{"formula": "HfTe5 (hafnium pentatelluride)", "sg": "Cmcm, #63", "xc": "PET-OMAD-S+D3(BJ) (machine-learned potential)", "volume of the unit cell (Z = 4) [Å³]": 703.6}
{"formula": "1T-chromium diselenide", "xc": "r²SCAN+rVV10", "volume of the unit cell (Z = 1) [Å³]": 60.79}
{"formula": "orthorhombic platinum silicide", "xc": "r²SCAN+rVV10", "volume of the unit cell (8 atoms) [Å³]": 119.6}
{"formula": "PtCuSn2", "sg": "P-3m1", "xc": "PET-OMAD-S (machine-learned potential)", "volume of the unit cell (4 atoms) [Å³]": 76.96}